Simulation summary

We ran HSE06 + SOC on electrons in Sc2S3 [C2/c] and found that its Seebeck coefficient at 300 K (doping 1e+18 per cm³) is -433 μV/K, its Seebeck coefficient at 300 K (doping 1e+19 per cm³) is -244 μV/K, its Seebeck coefficient at 300 K (doping 1e+20 per cm³) is -124 μV/K and its Seebeck coefficient at 300 K (doping 1e+21 per cm³) is -39 μV/K.
When electron transport in InAl<sub>2</sub>Sb<sub>3</sub> [No. 9] is calculated with HSE06 + SOC, the Seebeck coefficient at 300 K (doping 1e+18 per cm³) is -473 μV/K, the Seebeck coefficient at 300 K (doping 1e+19 per cm³) is -280 μV/K, the Seebeck coefficient at 300 K (doping 1e+20 per cm³) is -122 μV/K and the Seebeck coefficient at 300 K (doping 1e+21 per cm³) is -48 μV/K.
We ran HSE06 on holes in TbPdAs [Pnma] and found that its Seebeck coefficient at 300 K (doping 1e+18 per cm³) is 17 μV/K, its Seebeck coefficient at 300 K (doping 1e+19 per cm³) is 75 μV/K and its Seebeck coefficient at 300 K (doping 1e+20 per cm³) is 37 μV/K.
When electron transport in Ba(BF<sub>4</sub>)F [No. 31] is calculated with HSE06 + SOC, the Seebeck coefficient at 300 K (doping 1e+18 per cm³) is -425 μV/K, the Seebeck coefficient at 300 K (doping 1e+19 per cm³) is -232 μV/K and the Seebeck coefficient at 300 K (doping 1e+20 per cm³) is -79 μV/K.
We ran HSE06 + SOC on electrons in cubic antiperovskite Ca3GeO [Pm-3m] and found that its Seebeck coefficient at 300 K (doping 1e+18 per cm³) is -340 μV/K, its Seebeck coefficient at 300 K (doping 1e+19 per cm³) is -160 μV/K and its Seebeck coefficient at 300 K (doping 1e+20 per cm³) is -54 μV/K.
When p-type carriers in Na3As-type Rb<sub>3</sub>Sb is calculated with HSE06 + SOC, the Seebeck coefficient at 300 K (doping 1e+18 per cm³) is 757 μV/K, the Seebeck coefficient at 300 K (doping 1e+19 per cm³) is 559 μV/K, the Seebeck coefficient at 300 K (doping 1e+20 per cm³) is 362 μV/K and the Seebeck coefficient at 300 K (doping 1e+21 per cm³) is 171 μV/K.
When p-type carriers in Al<sub>2</sub>SnO<sub>4</sub> [No. 40] is calculated with HSE06 + SOC, the Seebeck coefficient at 300 K (doping 1e+18 per cm³) is 706 μV/K, the Seebeck coefficient at 300 K (doping 1e+19 per cm³) is 508 μV/K, the Seebeck coefficient at 300 K (doping 1e+20 per cm³) is 313 μV/K and the Seebeck coefficient at 300 K (doping 1e+21 per cm³) is 139 μV/K.
When electrons in Ba2SrUO6 [P21/c] is calculated with r2SCAN + SOC (remark: The electrons are so heavy that they may hop rather than move in bands, which the calculation assumes), the Seebeck coefficient at 300 K (doping 1e+18 per cm³) is -798 μV/K, the Seebeck coefficient at 300 K (doping 1e+19 per cm³) is -599 μV/K, the Seebeck coefficient at 300 K (doping 1e+20 per cm³) is -400 μV/K and the Seebeck coefficient at 300 K (doping 1e+21 per cm³) is -197 μV/K.
When electron transport in RbCuPdSe<sub>5</sub> [No. 11] is calculated with HSE06 + SOC, the Seebeck coefficient at 300 K (doping 1e+18 per cm³) is -541 μV/K, the Seebeck coefficient at 300 K (doping 1e+19 per cm³) is -344 μV/K, the Seebeck coefficient at 300 K (doping 1e+20 per cm³) is -157 μV/K and the Seebeck coefficient at 300 K (doping 1e+21 per cm³) is -48 μV/K.
When electron transport in Ba<sub>3</sub>In<sub>2</sub>P<sub>4</sub> [No. 15] is calculated with HSE06 + SOC, the Seebeck coefficient at 300 K (doping 1e+18 per cm³) is -504 μV/K, the Seebeck coefficient at 300 K (doping 1e+19 per cm³) is -314 μV/K, the Seebeck coefficient at 300 K (doping 1e+20 per cm³) is -169 μV/K and the Seebeck coefficient at 300 K (doping 1e+21 per cm³) is -68 μV/K.
We ran HSE06 + SOC on electron transport in Y<sub>4</sub>Te<sub>2</sub>SeS<sub>4</sub> [No. 12] and found that its Seebeck coefficient at 300 K (doping 1e+18 per cm³) is -579 μV/K, its Seebeck coefficient at 300 K (doping 1e+19 per cm³) is -386 μV/K, its Seebeck coefficient at 300 K (doping 1e+20 per cm³) is -219 μV/K and its Seebeck coefficient at 300 K (doping 1e+21 per cm³) is -72 μV/K.
When electron transport in alpha-B is calculated with HSE06 + SOC, the Seebeck coefficient at 300 K (doping 1e+18 per cm³) is -645 μV/K, the Seebeck coefficient at 300 K (doping 1e+19 per cm³) is -448 μV/K, the Seebeck coefficient at 300 K (doping 1e+20 per cm³) is -258 μV/K and the Seebeck coefficient at 300 K (doping 1e+21 per cm³) is -89 μV/K.
We ran HSE06 + SOC on electron transport in La<sub>2</sub>HfO<sub>5</sub> [No. 15] and found that its Seebeck coefficient at 300 K (doping 1e+18 per cm³) is -461 μV/K, its Seebeck coefficient at 300 K (doping 1e+19 per cm³) is -267 μV/K, its Seebeck coefficient at 300 K (doping 1e+20 per cm³) is -102 μV/K and its Seebeck coefficient at 300 K (doping 1e+21 per cm³) is -20 μV/K.
We ran HSE06 + SOC on electrons in Sr2Pb [Pnma] and found that its Seebeck coefficient at 300 K (doping 1e+19 per cm³) is -60 μV/K and its Seebeck coefficient at 300 K (doping 1e+20 per cm³) is -72 μV/K.
We ran r2SCAN + SOC on p-type carriers in Cu<sub>2</sub>MgSnSe<sub>4</sub> [No. 111] (remark: The undoped crystal's own electrons and holes change the coefficient by 10 μV/K or more up to 10²⁰ per cm³ at 300 K, up to 10²¹ at 600 K and up to 10²¹ at 900 K, and the second set's often at heavier doping and lower temperature too. Those values, of which some even have their sign reversed, hang on the overlap, and on giving electrons and holes the same relaxation time. r2SCAN can close a real gap. HSE06 gives these bands a gap of 0.40 eV) and found that its Seebeck coefficient at 300 K (doping 1e+18 per cm³) is 8 μV/K, its Seebeck coefficient at 300 K (doping 1e+19 per cm³) is 16 μV/K, its Seebeck coefficient at 300 K (doping 1e+20 per cm³) is 67 μV/K and its Seebeck coefficient at 300 K (doping 1e+21 per cm³) is 70 μV/K.
When holes in Mg3Te2Se [Cc] is calculated with HSE06 + SOC, the Seebeck coefficient at 300 K (doping 1e+18 per cm³) is 538 μV/K, the Seebeck coefficient at 300 K (doping 1e+19 per cm³) is 344 μV/K, the Seebeck coefficient at 300 K (doping 1e+20 per cm³) is 180 μV/K and the Seebeck coefficient at 300 K (doping 1e+21 per cm³) is 68 μV/K.